{"formula": "Zn2GeS4", "sg": "I-42m, tetragonal", "xc": "hybrid DFT (HSE06)", "magnetic moment [μB/atom]": 0.00}
{"formula": "V-Fe-Au compound VFeAu", "sg": "I4mm, tetragonal", "xc": "DFT (r2SCAN)", "magnetic moment [μB/atom]": 0.24}
{"formula": "Li3USn2Se6 (lithium uranium tin selenide)", "sg": "C2/m, monoclinic", "xc": "DFT (r2SCAN)", "magnetic moment [μB/atom]": 0.00}
{"formula": "TlPu(CO3)2", "sg": "C2/c, monoclinic", "xc": "r2SCAN+U", "magnetic moment [μB/atom]": 0.00}
{"formula": "γ-Nb4N3", "xc": "DFT (r2SCAN)", "magnetic moment [μB/atom]": 0.00}
{"formula": "RbCr3O5 (rubidium chromium oxide)", "sg": "P2_1/m, monoclinic", "xc": "DFT (r2SCAN)", "magnetic moment [μB/atom]": 0.00}
{"formula": "BaBAsO5", "sg": "P3121", "xc": "DFT (r2SCAN)", "magnetic moment [μB/atom]": 0.00}
{"formula": "scheelite-type lithium scandium tetrafluoride", "xc": "DFT (r2SCAN)", "magnetic moment [μB/atom]": 0.00}
{"formula": "K2BaTe2 (potassium barium telluride)", "sg": "Cmc2_1, orthorhombic", "xc": "r2SCAN+rVV10", "magnetic moment [μB/atom]": 0.00}
{"formula": "Mn-Fe-Co compound MnFe3Co", "sg": "Imm2, orthorhombic", "xc": "hybrid DFT (HSE06)", "remark": "doubtful: the result may owe much to the strain of another method's geometry", "magnetic moment [μB/atom]": 2.74}
{"formula": "Ba2IrPdO6 (barium iridium palladium oxide)", "sg": "Fm-3m, cubic", "xc": "TM", "remark": "not the ground state; doubtful: a missing or small moment may come from starting with too little spin, or none", "magnetic moment [μB/atom]": 0.00}
{"formula": "Ba2FeTaO6", "sg": "Fm-3m", "xc": "DFT (LDA)", "remark": "not the ground state", "magnetic moment [μB/atom]": 0.48}
{"formula": "LiRu2(P2O7)2", "sg": "P-1, triclinic", "xc": "DFT (r2SCAN)", "magnetic moment [μB/atom]": 0.14}
{"formula": "CaCrO3", "sg": "Pnma", "xc": "r2SCAN+rVV10", "remark": "not the ground state", "magnetic moment [μB/atom]": 0.40}
{"formula": "U3Pd20Si6 (uranium palladium silicide)", "sg": "Fm-3m, cubic", "xc": "DFT (r2SCAN)", "magnetic moment [μB/atom]": 0.00}
{"formula": "Ca4P (calcium phosphide)", "sg": "Pm-3m, cubic", "xc": "r2SCAN+rVV10", "magnetic moment [μB/atom]": 0.21}